compound; symmetry; method; result
Pt5 Si1; I4/mcm, No. 140; r2SCAN meta-GGA; conventional cell volume (Z = 8) 713.8 Å³
Ni2 P2 Rb1; C2/m, No. 12; r2SCAN meta-GGA; conventional cell volume (Z = 2) 199.6 Å³
Pd1 Pt1 Rh1 Sb1; P4/nmm, No. 129; r2SCAN meta-GGA; "conventional cell volume 127.4 Å³; number of atoms in the cell 8; volume per atom 15.93 Å³"
Bi6In2N; Fm-3m; MACE-MPA-0 (machine-learned potential); "conventional cell volume (Z = 4) 1021 Å³; volume per atom 28.36 Å³"